We ran r2SCAN+rVV10 on hexagonal Bi3Ba5 (P6_3/mcm, hexagonal) and found that its percent change in lattice parameter a per 1% change in volume is 0.21 and its relative change in cell parameter c (%) for a relative volume change of 1% is 0.59.
We ran HSE on antimony incorporated on the germanium sublattice (Sb_Ge) in triclinic Ge7Si25 (P1, triclinic) (site 1a at 1.0 0.99 0.25) and found that its trap level Et − Ev (+1/0) is 1.04 eV and its trap depth Ec − Et (+1/0) is 0.03 eV.
We ran r2SCAN+rVV10 on CaCuMnTe3 (P21/m) (at 300 K) and found that its phonon frequency below which 50% of the heat is carried for a grain size of 100 nm is 36 cm⁻¹ and its phonon frequency below which 90% of the heat is carried for a grain size of 100 nm is 86 cm⁻¹.
We ran r2SCAN+rVV10 on monoclinic MnCuP2Se6 (C2, monoclinic) and found that its magnetic moment per atom is 0.4 μB/atom.
We ran r2SCAN shifted to the HSE06 gap on monoclinic Cr5GaS8 (Cm, monoclinic) and found that its calculated optical absorption onset relative to Eg is 0.35 eV, its optical absorption edge at 10 μm⁻¹ (direct transitions only) is 2.52 eV, its α at 589 nm (direct transitions only) is 0.00 per μm and its ideal solar cell efficiency η (thickness L = 0.5 μm, direct absorption) is 13.6 %.
We ran r²SCAN on hexagonal BaC8 (P6/mmm, hexagonal) and found that its enthalpy of formation is -0.1 eV atom⁻¹.
We ran r2SCAN with HSE06 band edges on chlorine incorporated on the oxygen sublattice (Cl_O) in triclinic Bi2S6O21 (P-1, triclinic) (site 2i at 0.23 0.7 0.03, in the growth that favours it most) and found that its formation energy E_f of the defect with charge +1 for a Fermi level at the top of the valence band is -1.08 eV, its formation energy E_f of the defect with charge 0 for a Fermi level at the top of the valence band is 2.61 eV and its formation energy E_f of the defect with charge -1 for a Fermi level at the top of the valence band is 5.17 eV.
We ran r2SCAN with HSE06 band edges on S on F's site in SrCaF4 (R-3m) (site 6c at 0 0 0.13) (remark: further charges may be stable) and found that its unpaired-spin count for q = +3 is 0.00, its unpaired-spin count for q = +2 is 1, its unpaired-spin count for q = +1 is 0.00, its unpaired-spin count for q = 0 is 1 and its unpaired-spin count for q = -1 is 0.00.